DFT results

Ga0.5Fe0.5N (space group #216), random solid solution / r2SCAN / site-averaged size of the atomic-sphere spin moment on iron: 3.36 μB
Ni0.333Zn2.667V2O8 (space group #64), random solid solution / r2SCAN+U / site-averaged size of the atomic-sphere spin moment on nickel: 1.69 μB
Co0.25Mg0.75F2 (space group P42/mnm), random alloy / r2SCAN+U / site-averaged size of the atomic-sphere spin moment on cobalt: 2.64 μB
Ba2Mn0.25Zn0.75ReO6 (space group #225), random solid solution / r2SCAN+U / site-averaged size of the atomic-sphere spin moment on manganese: 4.14 μB / site-averaged size of the atomic-sphere spin moment on rhenium: 0.41 μB